Calculated properties

Crystal, Symmetry, System, Functional, Remark, Result
ordered CdTe₀.₂₅Se₀.₇₅, I4̄2m, (102)-oriented surface, r2SCAN, -, adsorption energy of whole H2 in r2SCAN -0.05 eV
Y₂P, Pnma, -, r2SCAN, -, interband ε2 (0.5 eV) 27; interband ε2 (0.75 eV) 25; interband ε2 (1 eV) 25; interband ε2 (1.25 eV) 21; interband ε2 (1.5 eV) 17; interband ε2 (2 eV) 11
α-BiBr, -, -, r2SCAN+rVV10, -, electron density of states mass 0.32 m_e; effective density of conduction states at 300 K 4.6e+18 per cm³; distance to the next conduction band 0.01 eV; hole mass 0.62 m_e; hole density of states mass 0.68 m_e; effective density of valence states at 300 K 1.4e+19 per cm³
YAuAl4Ge2, R-3m, -, r2SCAN, -, field gradient Vzz (Y) 0.53 ×10²¹ V/m²; field gradient's asymmetry (Y) 0.00; field gradient Vzz (Ge) -3.08 ×10²¹ V/m²; field gradient's asymmetry (Ge) 0.00; quadrupole coupling size (Ge) 14.6 MHz; highest NQR line (Ge) 2.43 MHz
W₅Nb₃, Im3̄m, "point defect V_W[0] (next to 6 Nb and 2 W), 32-atom simulation cell, Nb-rich chemical potentials", HSE06, doubtful: it includes the strain energy of another functional's geometry, formation energy 3.84 eV
InAgCsF₆, Imma, -, r2SCAN, -, field gradient Vzz (In) 7.06 ×10²¹ V/m²; field gradient's asymmetry (In) 0.14; quadrupole coupling size (In) 132 MHz; highest NQR line (In) 21.9 MHz
Ag₅Mg, Amm2, -, r2SCAN, -, plasma frequency 7.59 eV; rms Fermi velocity 11.8 ×10⁵ m/s; resistivity times mean free path 10.7 ×10⁻¹⁶ Ω m²; lowest plasma frequency 7.28 eV; highest plasma frequency 8.11 eV; resistivity times mean free path along best axis 9.96 ×10⁻¹⁶ Ω m²
ScSnNbO6, P42nm, electrons, HSE06 with spin–orbit coupling, -, Seebeck coefficient at 300 K (doping 1e+18 per cm³) -523 μV/K; Seebeck coefficient at 300 K (doping 1e+19 per cm³) -327 μV/K; Seebeck coefficient at 300 K (doping 1e+20 per cm³) -148 μV/K; Seebeck coefficient at 300 K (doping 1e+21 per cm³) -44 μV/K
Rh₂Se₃, Pbcn, electrons as charge carriers, r2SCAN with spin–orbit coupling, "The undoped crystal's own electrons and holes change the coefficient by 10 μV/K or more up to 10²⁰ per cm³ at 300 K, up to 10²¹ at 600 K and up to 10²¹ at 900 K, and the second set's often at heavier doping and lower temperature too. Those values hang on the overlap, and on giving electrons and holes the same relaxation time. r2SCAN can close a real gap. HSE06 gives these bands a gap of 0.20 eV", Seebeck coefficient at 600 K (doping 1e+18 per cm³) -8 μV/K; Seebeck coefficient at 600 K (doping 1e+19 per cm³) -10 μV/K; Seebeck coefficient at 600 K (doping 1e+20 per cm³) -31 μV/K; Seebeck coefficient at 600 K (doping 1e+21 per cm³) -98 μV/K
Pd7Sb, Fm-3m, -, LDA (VWN), -, calculated band gap 0.00 eV
Fe3Co2Ir2Cu, P4mm, 1 + 1 superlattice, PBEsol+DMFT, -, calculated band gap 0.00 eV
monoclinic MoY₂O₆, -, -, r2SCAN, -, isochoric specific heat at 298 K 0.462 J/(g K)